DFT-r2SCAN predicts that the Ba-Mg-Ga-Sn compound Ba2Mg4GaSn3 (#115) (ε_[001] = +1%, uniaxial) has a cell volume per atom of 28.5 A^3/atom.

DFT-r2SCAN predicts that ordered FrCl0.25Br0.75 (#221) has a lowest zone-center optical phonon frequency (negative if imaginary) of 17.87 cm⁻¹, an ε∞ (isotropic average) of 2.493, a static refractive index n(0) averaged over directions of 1.579 and a birefringence (ne − no) of 0.000.